Formula	Symmetry	Functional	Result
Hf2TiAl	P4/mmm	r2SCAN	mean Bader charge (Hf) 0.22 e; mean Bader charge (Ti) 0.60 e; mean Bader charge (Al) -1.05 e
SrAuZn	P-6m2	r2SCAN	mean Bader charge (Sr) 1.41 e; mean Bader charge (Au) -1.28 e; mean Bader charge (Zn) -0.13 e